First-principles data

Within DFT-r2SCAN, tetragonal ScHf2Pd2 (P4/mbm, tetragonal) is found to have a resistivity–mean free path product along the worst axis of 22.6 ×10⁻¹⁶ Ω m².

orthorhombic La4Ni3Ru (Pmm2, orthorhombic) was studied in DFT-r2SCAN, where its resistivity–mean free path product along the worst axis equals 35.2 ×10⁻¹⁶ Ω m².

Within r2SCAN+U, tetragonal AgCuPdF6 (P42nm, tetragonal) is found to have a resistivity–mean free path product along the worst axis of 353 ×10⁻¹⁶ Ω m² and a current spin polarization of 100 %.

Within DFT-r2SCAN, tetragonal Sr2Ru7B8 (P42/m, tetragonal) is found to have a resistivity–mean free path product along the worst axis of 41.4 ×10⁻¹⁶ Ω m².

monoclinic Zr4Nb2Al3C3 (C2/c, monoclinic) was studied in DFT-r2SCAN, where its resistivity–mean free path product along the worst axis equals 29.7 ×10⁻¹⁶ Ω m².

Within DFT-r2SCAN, tetragonal CuAg4Zn5 (P4/mmm, tetragonal) is found to have a resistivity–mean free path product along the worst axis of 10.2 ×10⁻¹⁶ Ω m².

orthorhombic La3MgO (Imm2, orthorhombic) was studied in r2SCAN+rVV10, where its resistivity–mean free path product along the worst axis equals 26.0 ×10⁻¹⁶ Ω m².

orthorhombic Hf2TaC3 (Pnma, orthorhombic) was studied in DFT-r2SCAN, where its resistivity–mean free path product along the worst axis equals 16.1 ×10⁻¹⁶ Ω m².

Within DFT-r2SCAN, Sr3MgPt8 (R3m) is found to have a resistivity–mean free path product along the worst axis of 15.8 ×10⁻¹⁶ Ω m².

Fr2VI6 (R-3m) was studied in r2SCAN+U+rVV10, where its resistivity–mean free path product along the worst axis equals 47.4 ×10⁻¹⁶ Ω m² and its current spin polarization equals 40 %.

Within DFT-r2SCAN, SrCaPdGa (Amm2) is found to have a resistivity–mean free path product along the worst axis of 43.1 ×10⁻¹⁶ Ω m².

CaCoGe2 (Cmcm) was studied in DFT-r2SCAN, where its resistivity–mean free path product along the worst axis equals 22.8 ×10⁻¹⁶ Ω m².

Within DFT-r2SCAN, monoclinic Sc6C2O (C2/m, monoclinic) is found to have a resistivity–mean free path product along the worst axis of 79.1 ×10⁻¹⁶ Ω m².

tetragonal Pd2Ag2Zn (I4/mmm, tetragonal) was studied in DFT-r2SCAN, where its resistivity–mean free path product along the worst axis equals 11.6 ×10⁻¹⁶ Ω m².

Within DFT-r2SCAN, SmRhZn (Pnma) is found to have a resistivity–mean free path product along the worst axis of 28.9 ×10⁻¹⁶ Ω m².

CaNi4Ir (Cmmm) was studied in DFT-r2SCAN, where its resistivity–mean free path product along the worst axis equals 14.3 ×10⁻¹⁶ Ω m² and its current spin polarization equals -12 %.

Pr2Ni12As7 (P-6) was studied in DFT-r2SCAN, where its resistivity–mean free path product along the worst axis equals 55.3 ×10⁻¹⁶ Ω m².

Within r2SCAN+rVV10, HgGeSb2 (I-42d) is found to have a resistivity–mean free path product along the worst axis of 924 ×10⁻¹⁶ Ω m².

Within DFT-r2SCAN, Sc4Pd2CuGa (R-3m) is found to have a resistivity–mean free path product along the worst axis of 12.9 ×10⁻¹⁶ Ω m².

Ca2PtGe3 (Fmmm) was studied in DFT-r2SCAN, where its resistivity–mean free path product along the worst axis equals 42.7 ×10⁻¹⁶ Ω m².

Within DFT-r2SCAN, orthorhombic CoNi2Zn3 (Cmmm, orthorhombic) is found to have a resistivity–mean free path product along the worst axis of 15.8 ×10⁻¹⁶ Ω m² and a current spin polarization of 62 %.

Within DFT-r2SCAN, hexagonal Zr3Ir2Sn3 (P-62m, hexagonal) is found to have a resistivity–mean free path product along the worst axis of 17.2 ×10⁻¹⁶ Ω m².

rhombohedral YFe12B6 (R-3m, rhombohedral) was studied in DFT-r2SCAN, where its resistivity–mean free path product along the worst axis equals 16.5 ×10⁻¹⁶ Ω m² and its current spin polarization equals 60 %.

Within DFT-r2SCAN, hexagonal MnAu5 (P-62m, hexagonal) is found to have a resistivity–mean free path product along the worst axis of 14.1 ×10⁻¹⁶ Ω m².

tetragonal Ag2AlSnS4 (I-4, tetragonal) was studied in DFT-r2SCAN, where its resistivity–mean free path product along the worst axis equals 228 ×10⁻¹⁶ Ω m² and its current spin polarization equals -49 %.

Within DFT-r2SCAN, orthorhombic PtAg (Pmmn, orthorhombic) is found to have a resistivity–mean free path product along the worst axis of 14.0 ×10⁻¹⁶ Ω m².

orthorhombic ScRuB4 (Cmmm, orthorhombic) was studied in DFT-r2SCAN, where its resistivity–mean free path product along the worst axis equals 29.7 ×10⁻¹⁶ Ω m².

CaHfCu10 (Pmmm) was studied in DFT-r2SCAN, where its resistivity–mean free path product along the worst axis equals 17.6 ×10⁻¹⁶ Ω m².

Within r2SCAN+rVV10, monoclinic RuIrBi6 (C2/m, monoclinic) is found to have a resistivity–mean free path product along the worst axis of 28.8 ×10⁻¹⁶ Ω m².

Within DFT-r2SCAN, Zr4PtCu (P4/mmm) is found to have a resistivity–mean free path product along the worst axis of 28.1 ×10⁻¹⁶ Ω m².

Within DFT-r2SCAN, Sc3NiRu2In3 (P-62m) is found to have a resistivity–mean free path product along the worst axis of 18.7 ×10⁻¹⁶ Ω m².

Within DFT-r2SCAN, tetragonal GdFe4Al8 (I4/mmm, tetragonal) is found to have a resistivity–mean free path product along the worst axis of 27.0 ×10⁻¹⁶ Ω m² and a current spin polarization of 23 %.